Computed values

compound  symmetry  case  method  remark  result
BaMg3(CO3)4  R32  La on Ba's site  r2SCAN with HSE06 band edges  further charges may be stable  full width at half maximum of the emission band at 300 K for hole capture at charge -1 1.02 eV
cubic scandium oxide  Ia-3, no. 206  oxygen-site phosphorus (P(O))  r2SCAN with HSE06 band edges  further charges may be stable  full width at half maximum of the emission band at 300 K for hole capture at charge -1 0.63 eV
Na2PdO2  Immm  O vacancy  r2SCAN with HSE06 band edges  -  full width at half maximum of the emission band at 300 K for hole capture at charge -1 0.46 eV
ordered SiSe1.5S0.5  Cm, no. 8  sulfur vacancy (V(S))  r2SCAN+rVV10 with HSE06 band edges  -  full width at half maximum of the emission band at 300 K for hole capture at charge -1 0.40 eV
Au3NbTe4  P-43m  Dy on Au's site  r2SCAN+rVV10 with HSE06 band edges  -  full width at half maximum of the emission band at 300 K for hole capture at charge 0 0.20 eV
Sn2CaF6  P-1, no. 2  tin-site antimony (Sb(Sn)), Wyckoff site 2i, x = 0.49, y = 0.24, z = 0.13  r2SCAN+rVV10 with HSE06 band edges  further charges may be stable  full width at half maximum of the emission band at 300 K for hole capture at charge -1 0.60 eV
Y2Si2O7  P21/m  Si vacancy, site 2e at 0.15 0.25 0.57  r2SCAN with HSE06 band edges  -  full width at half maximum of the emission band at 300 K for hole capture at charge -4 0.61 eV
disilicon dinitride oxide  Cmc21, no. 36  silicon-site tin (Sn(Si))  r2SCAN with HSE06 band edges  -  full width at half maximum of the emission band at 300 K for hole capture at charge -2 0.82 eV
2H-WTe2  P63/mmc  F on Te's site  r2SCAN+rVV10 with HSE06 band edges  -  full width at half maximum of the emission band at 300 K for hole capture at charge 0 0.32 eV
CuAuIn2S4  Fmm2  Sn on In's site  r2SCAN with HSE06 band edges  -  full width at half maximum of the emission band at 300 K for hole capture at charge 0 0.35 eV
ordered Cd0.2Zn0.8O  I-4m2, no. 119  oxygen-site nitrogen (N(O)), 4f site at (0, 0.5, 0.06)  r2SCAN with HSE06 band edges  -  full width at half maximum of the emission band at 300 K for hole capture at charge -1 0.37 eV
Al2Sr3P4  C2/c, no. 15  aluminum antisite on the phosphorus site (Al(P)), on the 8f position with (x, y, z) = (0.12, 0.32, 0.02)  r2SCAN with HSE06 band edges  -  full width at half maximum of the emission band at 300 K for hole capture at charge -1 0.33 eV
ScY3O6  Cmc21, no. 36  yttrium-site zirconium (Zr(Y)), Wyckoff 8b, (x, y, z) = (0.2, 0.39, 0.05)  r2SCAN with HSE06 band edges  -  full width at half maximum of the emission band at 300 K for hole capture at charge 0 0.61 eV
AlGaInSb3  Imm2, no. 44  gallium-site nickel (Ni(Ga))  r2SCAN+rVV10 with HSE06 band edges  -  full width at half maximum of the emission band at 300 K for hole capture at charge -2 0.18 eV
Ba3AlB3O9  R-3, no. 148  boron-site beryllium (Be(B))  r2SCAN with HSE06 band edges  -  emission FWHM at 300 K for electron capture in charge state 0 0.77 eV
Ca6HfO8  Fm-3m  Ca on Hf's site  r2SCAN with HSE06 band edges  further charges may be stable  emission FWHM at 300 K for electron capture in charge state -1 0.58 eV